According to HSE12s, Hf5Ir4Co (P4/mmm) (remark: not the ground state) has a total magnetic moment of 1.84 μB/formula unit. At the r2SCAN meta-GGA level, TcNi₃ (No. 221) (remark: another spin order may be lower) shows a total magnetic moment per formula unit of 4.05 μB.